DFT results

r²SCAN run on TaFeB [P-62m] finished: bulk modulus = 264 GPa
r²SCAN run on tetragonal Li2PdF6 [P42/mnm, tetragonal] finished: bulk modulus = 56 GPa
r²SCAN run on tetragonal BaAg2Hg2O4 [P4/nbm, tetragonal] finished: bulk modulus = 58 GPa
r²SCAN run on tetragonal Ti5GeSb2 [I4/mcm, tetragonal] finished: bulk modulus = 130 GPa
r2SCAN+D3(BJ) run on trigonal ordered Ga0.875Al0.125Te [P3m1, trigonal] finished: bulk modulus = 25 GPa
r²SCAN run on tetragonal TmTi2Pd9 [P4/mmm, tetragonal] finished: bulk modulus = 178 GPa
r2SCAN+rVV10 run on C22H18Cl2N2Pd [P-1] finished: bulk modulus = 11 GPa
r²SCAN run on Ruddlesden-Popper Ca3Ti2O7 finished: bulk modulus = 156 GPa